Simulation summary

We ran DFT (r2SCAN) on FeCuZn (Pbcm) and found that its plasma frequency ωp is 4.66 eV, its root mean square (RMS) electron velocity on the Fermi surface is 4.91 ×10⁵ m/s, its ρ0 × λ is 12.1 ×10⁻¹⁶ Ω m², its lowest Drude plasma frequency is 2.30 eV, its largest intraband plasma frequency is 5.89 eV and its ρ0λ along the best axis is 7.72 ×10⁻¹⁶ Ω m².

We ran hybrid DFT (HSE06) on CrS4Tl2U (No. 10) and found that its calculated energy band gap is 0.07 eV.